According to r²SCAN+U, BaTmFe2O5 (space group Pmma, #51) has a modulus of rigidity of 63 GPa and a Young's modulus of 166 GPa.